Calculated properties

crystal	space group	system	theory	remark	result
Ti2SnO6	P-31m	interstitial Sn	r²SCAN with HSE06 band edges	further charges may be stable	charge-state transition level (+1/0) referenced to the VBM 3.47 eV; donor ionization energy (+1/0) 0.01 eV
Cu<sub>2</sub>ZnSiSe<sub>2</sub>S<sub>2</sub>	C2	lithium-for-zinc substitution	HSE06	-	acceptor ionization energy (0/−1) 0.11 eV; charge-state transition level (0/−1) under the CBM 1.95 eV
zinc-blende SiGe	F-43m	Ga on Si's site next to interstitial H, an ordered alloy	r2SCAN	-	charge-state transition level (0/−2) referenced to the VBM 0.83 eV
Na<sub>2</sub>BeB<sub>2</sub>O<sub>5</sub>	C2/c	fluorine-for-oxygen substitution, site 8f at 0.17 0.09 0.87	r²SCAN with HSE06 band edges	-	charge-state transition level (+1/−1) referenced to the VBM 4.95 eV; charge-state transition level (+1/−1) under the CBM 1.81 eV
magnesium scandium selenide spinel	-	zirconium-for-scandium substitution	r²SCAN with HSE06 band edges	-	charge-state transition level (+1/0) referenced to the VBM 1.74 eV; donor ionization energy (+1/0) 0.30 eV
beta-aluminum titanate	Cmcm	terbium-for-titanium substitution	r²SCAN with HSE06 band edges	further charges may be stable; 4f levels left out	charge-state transition level (+3/0) referenced to the VBM 1.19 eV; charge-state transition level (+3/0) under the CBM 3.56 eV; acceptor ionization energy (0/−1) 1.44 eV; charge-state transition level (0/−1) under the CBM 3.31 eV
rhombohedral aluminum fluoride	-	fluorine interstitial	HSE06	-	charge-state transition level (+1/0) referenced to the VBM 1.06 eV; donor ionization energy (+1/0) 9.46 eV; acceptor ionization energy (0/−1) 4.52 eV; charge-state transition level (0/−1) under the CBM 6.00 eV
Cu<sub>2</sub>InGaTe<sub>2</sub>Se<sub>2</sub>	C2	magnesium-for-gallium substitution	r²SCAN+rVV10 with HSE06 band edges	-	acceptor ionization energy (0/−1) 0.03 eV; charge-state transition level (0/−1) under the CBM 0.94 eV
BiZn<sub>2</sub>VO<sub>6</sub>	P-1	lithium-for-zinc substitution, site 2i at 0.28 0.39 0.67	HSE06	-	charge-state transition level (+1/0) referenced to the VBM 0.76 eV; donor ionization energy (+1/0) 3.29 eV; acceptor ionization energy (0/−1) 0.84 eV; charge-state transition level (0/−1) under the CBM 3.21 eV
ZrRhSb	F-43m	germanium-for-antimony substitution	r²SCAN with HSE06 band edges	-	acceptor ionization energy (0/−1) 0.03 eV; charge-state transition level (0/−1) under the CBM 1.51 eV
BaTeS<sub>3</sub>	Pnma	hydrogen interstitial defect	r²SCAN+rVV10 with HSE06 band edges	-	charge-state transition level (+1/−1) referenced to the VBM 1.58 eV; charge-state transition level (+1/−1) under the CBM 1.10 eV
Cu<sub>2</sub>MgSiSeS<sub>3</sub>	Cm	fluorine-for-sulfur substitution, site 2a at 0.89 0 0.73	r²SCAN with HSE06 band edges	-	charge-state transition level (+1/−1) referenced to the VBM 1.60 eV; charge-state transition level (+1/−1) under the CBM 1.09 eV
YScO<sub>3</sub> (yttrium scandate)	Ibca	yttrium interstitial	HSE06	-	charge-state transition level (+2/+1) referenced to the VBM 4.56 eV; charge-state transition level (+2/+1) under the CBM 1.08 eV; charge-state transition level (+1/0) referenced to the VBM 4.92 eV; donor ionization energy (+1/0) 0.71 eV
MgInAlTe<sub>4</sub>	I-4	vacant tellurium site	HSE06	-	charge-state transition level (+2/0) referenced to the VBM 0.70 eV; charge-state transition level (+2/0) under the CBM 1.49 eV
AgCuAl<sub>2</sub>S<sub>4</sub>	I-42m	magnesium-for-copper substitution	HSE06	further charges may be stable	charge-state transition level (+1/−1) referenced to the VBM 2.48 eV; charge-state transition level (+1/−1) under the CBM 0.10 eV
Zn<sub>4</sub>Te<sub>3</sub>Se	P-43m	nitrogen-for-tellurium substitution	HSE06	-	acceptor ionization energy (0/−1) 0.08 eV; charge-state transition level (0/−1) under the CBM 2.00 eV
AgAlGe2O6	C2/c	Si on Al's site	r²SCAN with HSE06 band edges	further charges may be stable	charge-state transition level (+1/−1) referenced to the VBM 2.88 eV
SrCa3Te4	Cmmm	interstitial Sr	HSE06	further charges may be stable	charge-state transition level (+2/+1) referenced to the VBM 2.14 eV; charge-state transition level (+2/+1) under the CBM 0.17 eV; charge-state transition level (+1/0) referenced to the VBM 2.27 eV; donor ionization energy (+1/0) 0.04 eV
beta-gallium oxide	C2/m	sulfur-for-oxygen substitution, site 4i at 0.16 0 0.61	HSE06	further charges may be stable	charge-state transition level (+2/0) referenced to the VBM 1.56 eV; charge-state transition level (+2/0) under the CBM 2.65 eV
orthoenstatite-type magnesium metagermanate	-	fluorine-for-oxygen substitution, site 8c at 0.03 0.69 0.49	HSE06	-	charge-state transition level (+1/−1) referenced to the VBM 4.27 eV; charge-state transition level (+1/−1) under the CBM 0.73 eV
moganite (silica)	-	silicon interstitial	r²SCAN with HSE06 band edges	further charges may be stable	charge-state transition level (−1/−2) referenced to the VBM 6.39 eV; charge-state transition level (−1/−2) under the CBM 1.38 eV
defect chalcopyrite zinc gallium telluride	-	lithium-for-zinc substitution	r²SCAN+rVV10 with HSE06 band edges	-	acceptor ionization energy (0/−1) 0.05 eV; charge-state transition level (0/−1) under the CBM 1.76 eV
Ag<sub>2</sub>SO<sub>3</sub> (silver sulfite)	P2<sub>1</sub>/c	fluorine-for-oxygen substitution, site 4e at 0.35 0.22 0.78	r²SCAN with HSE06 band edges	-	charge-state transition level (+1/0) referenced to the VBM 1.62 eV; donor ionization energy (+1/0) 1.89 eV; acceptor ionization energy (0/−1) 1.99 eV; charge-state transition level (0/−1) under the CBM 1.52 eV
Au<sub>3</sub>ScO<sub>6</sub>	P-1	gold interstitial	HSE06	further charges may be stable	acceptor ionization energy (0/−1) 1.85 eV; charge-state transition level (0/−1) under the CBM 0.69 eV
Ag<sub>2</sub>HgSiS<sub>4</sub>	Pmn2<sub>1</sub>	vacant sulfur site, site 2a at 0 0.39 0.87	DD-RSH-CAM	further charges may be stable	charge-state transition level (+2/0) referenced to the VBM 0.94 eV; charge-state transition level (+2/0) under the CBM 1.14 eV
LiScO<sub>2</sub> (lithium scandate)	I4<sub>1</sub>/amd	praseodymium-for-lithium substitution	r²SCAN with HSE06 band edges	4f levels left out	charge-state transition level (−1/−2) referenced to the VBM 5.38 eV; charge-state transition level (−1/−2) under the CBM 0.37 eV; charge-state transition level (−2/−3) referenced to the VBM 5.58 eV; charge-state transition level (−2/−3) under the CBM 0.17 eV; charge-state transition level (−3/−4) referenced to the VBM 5.68 eV; charge-state transition level (−3/−4) under the CBM 0.07 eV
CuInHfS<sub>4</sub>	Imma	hafnium antisite on the indium site	r²SCAN with HSE06 band edges	further charges may be stable	charge-state transition level (+1/0) referenced to the VBM 1.29 eV; donor ionization energy (+1/0) 0.01 eV
Sr2MgWO6	I4/m	Al on Mg's site	HSE06	further charges may be stable	charge-state transition level (+1/0) referenced to the VBM 4.09 eV; donor ionization energy (+1/0) 0.37 eV
β-silicon nitride	-	complex of an oxygen interstitial defect and an oxygen interstitial defect	PBE0	O_i–O_i can rearrange into a lower defect	acceptor ionization energy (0/−1) 2.35 eV; charge-state transition level (−1/−2) referenced to the VBM 2.89 eV
Ba2HfTiO6	P4mm	interstitial H	r²SCAN with HSE06 band edges	further charges may be stable	charge-state transition level (+1/0) referenced to the VBM 3.46 eV; donor ionization energy (+1/0) 0.59 eV
CaHAsO<sub>4</sub>·H<sub>2</sub>O	Pbcn	vacant oxygen site	DD-RSH-CAM	further charges may be stable	charge-state transition level (+2/0) referenced to the VBM 5.19 eV; charge-state transition level (+2/0) under the CBM 3.83 eV
LiCa<sub>7</sub>Ge<sub>3</sub>H<sub>3</sub>	Pnma	cobalt-for-lithium substitution	HSE06	further charges may be stable	charge-state transition level (+1/0) referenced to the VBM 0.10 eV; donor ionization energy (+1/0) 1.14 eV